Simulation summary

Compound & Symmetry & Method & Shortest Ni–Sb bond length [Å] & Shortest Pt–Sb bond length [Å] & Shortest Sr–Ni bond length [Å] \\
\hline
Sr2NiPt3Sb4 & P-4m2 & DFT (r2SCAN) & 2.66 & 2.66 & 3.44 \\